First-principles data

In$_9$Ni$_2$K (P6/mmm) by r²SCAN -> zz component of the K electric-field-gradient tensor in its principal axis system -0.15 ×10²¹ V/m², potassium electric field gradient (EFG) asymmetry parameter 0.00, magnitude of the K quadrupole coupling constant 0.219 MHz, frequency of the uppermost K NQR line 0.109 MHz, zz component of the Ni electric-field-gradient tensor in its principal axis system -1.12 ×10²¹ V/m², nickel electric field gradient (EFG) asymmetry parameter 0.00